Compound & Symmetry & Functional & Result \\
\hline
NaAlS$_{2}$ & P6$_{3}$mc & r2SCAN+rVV10 & formation energy -1.2 eV per atom \\
TlBiSeI$_{2}$ & P2$_{1}$/m & rev-vdW-DF2 & magnetic moment 0.0 μB per atom \\